chalcopyrite ZnGeP2 (I-42d) was studied in r2SCAN meta-GGA, where its cell volume equals 318.2 Å³ and its number of atoms in the cell equals 16. Within DFT (PBEsol), Cd4SSeTe2 (Pmm2) is found to have a cell volume of 241.4 Å³, a number of formula units Z of 1 and a volume per atom of 30.17 Å³.